{"formula": "orthorhombic VNi2Zn", "sg": "Cmmm, orthorhombic", "xc": "GGA-PBEsol", "unit-cell volume [Å³]": 91.68, "number of atoms in the cell": 8, "volume per atom [Å³]": 11.46}
{"formula": "double perovskite Ca2CoWO6", "xc": "GGA-PBE", "unit cell volume (20 atoms) [Å³]": 236.4, "volume per atom [Å³]": 11.82}
{"formula": "triclinic Cu13Ta3Nb9O36", "sg": "P1, triclinic", "xc": "r²SCAN", "cell volume [Å³]": 835.7, "number of atoms in the cell": 61}
{"formula": "tetragonal Y2MgSnC", "sg": "P4/mmm, tetragonal", "xc": "r²SCAN", "unit-cell volume (5 atoms) [Å³]": 107.2}
{"formula": "orthorhombic SiGe7", "sg": "Amm2, orthorhombic", "xc": "GFN1-xTB (tight binding)", "unit cell volume [Å³]": 384.7, "number of formula units Z": 2}
{"formula": "monoclinic Y5S6", "sg": "C2/m, monoclinic", "xc": "PET-OMat-S (machine-learned potential)", "conventional cell volume [Å³]": 503.0, "number of formula units Z": 2}
{"formula": "CuRhF6", "sg": "P-3", "xc": "SevenNet-l3i5 (machine-learned potential)", "cell volume [Å³]": 301.1, "number of formula units Z": 3}
{"formula": "LaInSc2O6", "sg": "R3", "xc": "MACE-MPA-0 (machine-learned potential)", "volume of the unit cell (hexagonal axes, Z = 3) [Å³]": 437.6, "volume per atom [Å³]": 14.59}